First-principles data

When MgBeS2 [P-4m2] is calculated with r²SCAN, the electric field gradient V_zz at Mg is -1.19 ×10²¹ V/m², the EFG asymmetry (Mg) is 0.00, the abs(C_Q) for Mg is 5.74 MHz, the highest Mg NQR frequency is 1.72 MHz, the electric field gradient V_zz at Be is 0.136 ×10²¹ V/m² and the EFG asymmetry (Be) is 0.00.
We ran r2SCAN+U on CdMnTeO6 [P-31c] and found that its electric field gradient V_zz at Te is 4.31 ×10²¹ V/m², its EFG asymmetry (Te) is 0.00, its electric field gradient V_zz at O is -10.6 ×10²¹ V/m², its EFG asymmetry (O) is 0.65, its abs(C_Q) for O is 6.55 MHz and its highest O NQR frequency is 1.84 MHz.
We ran r²SCAN on ZrTi4Rh [C2/m] and found that its electric field gradient V_zz at Zr is 4.07 ×10²¹ V/m², its EFG asymmetry (Zr) is 0.33, its abs(C_Q) for Zr is 17.3 MHz, its highest Zr NQR frequency is 5.09 MHz, its electric field gradient V_zz at Rh is -4.44 ×10²¹ V/m² and its EFG asymmetry (Rh) is 0.88.
When La4SbP3 [Pmmm] is calculated with r2SCAN+rVV10, the electric field gradient V_zz at Sb is -2.72 ×10²¹ V/m², the EFG asymmetry (Sb) is 0.82, the abs(C_Q) for Sb is 35.7 MHz and the highest Sb NQR frequency is 9.74 MHz.